Simulation summary

We ran r²SCAN+rVV10 on AgF₆Rb₂Sc in R3̄ and found that its volume of the conventional unit cell (hexagonal axes) is 501.3 Å³, its number of formula units Z is 3 and its volume per atom is 16.71 Å³. When Zn2NiO4 in Imma is calculated with DFT-r2SCAN, the volume of the conventional unit cell is 282.8 Å³, the number of atoms in the cell is 28 and the volume per atom is 10.10 Å³.